DFT results

## TaPt (Pm3̄m)
hybrid DFT (HSE06) results
volume of the unit cell: 33.48 Å³
number of atoms in the cell: 2

## BeGdZn₁₂ (Fm3̄c)
PBE+U results
volume of the unit cell (112 atoms): 1728 Å³

## ScTiO3 (R3m)
DFT (PBEsol) results
volume of the unit cell (hexagonal axes): 177.2 Å³
number of formula units Z: 3
volume per atom: 11.81 Å³

## SrCu₂(TeO₃)₂Cl₂ (P2₁)
DFT (r2SCAN) results
volume of the unit cell: 433.7 Å³
number of formula units Z: 2
volume per atom: 16.68 Å³

## 2H-TaS2 (P63/mmc)
r2SCAN+rVV10 results
volume of the unit cell (Z = 2): 117.0 Å³

## rhombohedral Ni₃C
DFT (PBEsol) results
volume of the unit cell (hexagonal axes, Z = 6): 227.5 Å³

## Ga2Al3AsSb4 (Imm2)
PET-OMAD-S (machine-learned potential) results
volume of the unit cell (20 atoms): 552.6 Å³

## Li₂In₂GeSe₆ (Cc)
revPBE+D3 results
volume of the unit cell (Z = 4): 1072 Å³

## Ba₂OS (P3m1)
DFT (PBE) results
volume of the unit cell (4 atoms): 139.1 Å³

## Pt₂Au (Fd3̄m)
DFT (PBEsol) results
volume of the unit cell: 401.6 Å³
number of formula units Z: 8
volume per atom: 16.73 Å³

## CdZnO2 (Pmc21)
DFT (PBE) results
volume of the unit cell (8 atoms): 116.5 Å³

## Ba₂ZrTiO₆ (P4mm)
SevenNet-0 (machine-learned potential) results
volume of the unit cell: 144.7 Å³
number of formula units Z: 1

## Mg₂SiS₄ (P3̄m1)
MACE-MPA-0 (machine-learned potential) results
volume of the unit cell: 285.5 Å³
number of formula units Z: 2

## Cu₃PSb (Pmm2)
PBE+D3(BJ) results
volume of the unit cell: 82.11 Å³
number of atoms in the cell: 5
volume per atom: 16.42 Å³

## Ca₄Pd₃Zn (Pmm2)
r2SCAN+rVV10 results
volume of the unit cell: 189.6 Å³
number of formula units Z: 1
volume per atom: 23.70 Å³

## GdCo₃Si₂ (Imma)
PBE+U results
volume of the unit cell: 330.5 Å³
number of atoms in the cell: 24

## AuHf8C4SeBr7 (P3m1)
DFT (PBEsol) results
volume of the unit cell: 428.6 Å³
number of atoms in the cell: 21
volume per atom: 20.41 Å³

## ZrMo₃S₅Te₃ (P3m1)
HSE06+D3(BJ) results
volume of the unit cell (12 atoms): 233.6 Å³

## MgRh₂CoC (P4/mmm)
rev-vdW-DF2 results
volume of the unit cell: 61.73 Å³
number of formula units Z: 1
volume per atom: 12.35 Å³

## Lu₃ZrO (Pm3̄m)
DFT (r2SCAN) results
volume of the unit cell: 105.4 Å³
number of formula units Z: 1

## Sr2AgCuO4 (P4/mmm)
DFT (r2SCAN) results
volume of the unit cell: 111.8 Å³
number of atoms in the cell: 8

## Pt2Si (Fm-3m)
DFT (PBEsol) results
volume of the unit cell (12 atoms): 183.1 Å³

## KCaRhCl₆ (P3̄1c)
r2SCAN+rVV10 results
volume of the unit cell: 496.1 Å³
number of formula units Z: 2
volume per atom: 27.56 Å³

## Hf2Nb2CoNiGe4 (Cm)
DFT (r2SCAN) results
volume of the unit cell (20 atoms): 312.5 Å³
volume per atom: 15.63 Å³